Simulation summary

Formula  Symmetry  Functional  Energy relative to the P3m1 structure [meV/atom]
15R-ZnS  R3m, No. 160  r2SCAN meta-GGA  0.61